Simulation summary

Calculations on Rb₃Pr₂BiS₆ in C2/m with r2SCAN+rVV10 yield a sulfur 3p occupation number per atom of 4.9 and a sulfur 3p band centre (filled states only, valence band top at zero) of -1.28 eV.
Calculations on Tl2AgBr2Cl2 in Pmm2 with r2SCAN+rVV10 shifted to the HSE06 gap yield a refractive index extrapolated to infinite wavelength of 2.58, an electronic dielectric constant of 6.64, a n at 589 nm of 2.01, a long-wavelength refractive-index anisotropy of 0.933, a birefringence at 589 nm of 0.128 and a direct absorption edge (α = 1 μm⁻¹) of 1.04 eV.